Simulation summary

- Sn5Se4S in I4/mmm: r2SCAN+rVV10 solar-weighted absorptance of an optically thick sample 42 %, daylight transmittance of a 10 nm film 10 %, spectral width of the hyperbolic regime 0.00 eV, average interband ε₂ between 800 and 2500 nm 22
- Al₄InAu₃Ca₂ in No. 115, neutral interstitial N atom, supercell of 30 atoms: r2SCAN density of states within about 0.4 eV of the Fermi energy 0.381 states/eV per atom
- K₂HOCl in No. 11, uniaxial strain ∥ [001]: +2%: r2SCAN frequency of the lowest Γ-point optical mode (negative values denote imaginary frequencies) 56.84 cm⁻¹, average high-frequency dielectric constant 2.269, polarization-averaged long-wavelength refractive index 1.506
- PtIrHf in No. 63: r2SCAN R(450 nm) 53 %, R(550 nm) 56 %, R(633 nm) 56 %, R(650 nm) 56 %
- VSb₂O₅ in No. 62: r2SCAN+U effective mass of electrons along the crystallographic a axis 0.86 mₑ, electron mass parallel to the c-axis 1.2 mₑ, effective electron mass in the b direction 4.9 mₑ
- Ti₂La₂SiO₉ in No. 12, Nd substitutional on La, 4i site at (0.11, 0, 0.69), under the growth conditions most favorable for the defect: r2SCAN with HSE06 band edges defect formation enthalpy with the Fermi energy at midgap 0.05 eV
- SnAu₂CuTe₄ in No. 121: r2SCAN+rVV10 (remark: metallic, and in good metals electrons carry most of the heat) B/G ratio 3.98, longitudinal wave velocity 3.21 km/s, transverse sound velocity 1.40 km/s, Debye sound velocity v_D 1.58 km/s, characteristic Debye temperature Θ 151 K, minimal lattice thermal conductivity (k_min) 0.35 W m⁻¹ K⁻¹
- AgSr₂LiO₄ in No. 123: HSEsol elastic stiffness constant C33 178.4 GPa, elastic stiffness constant C44 41.60 GPa, ν_VRH 0.274, polycrystalline P-wave velocity 5.625 km/s, polycrystalline transverse sound velocity 3.140 km/s, Θ_D (elastic) 438.5 K
- V₃Tm₂Ge₄(100) in No. 14: r2SCAN (remark: on (100), N next to Tm and V, H to V) dissociation barrier of adsorbed NH₃ (r2SCAN) 0.87 eV, NH₃ dissociation TS energy (r2SCAN) -0.353 eV
- CrCs₃S₃ in No. 64: r2SCAN+rVV10 energy above the convex hull 0.0 meV/atom, cohesive energy E_c 3.44 eV atom⁻¹, crystallographic density D_x 3.85 g cm⁻³
- CoLa₄N in No. 12: r2SCAN+rVV10 calculated bandgap energy 0.00 eV
- Ba₄PoTe₃ in No. 221, (001)-plane biaxial strain: +2.4%: r2SCAN frequency of the lowest Γ-point optical mode (negative values denote imaginary frequencies) 38.08 cm⁻¹, average high-frequency dielectric constant 5.351, polarization-averaged long-wavelength refractive index 2.313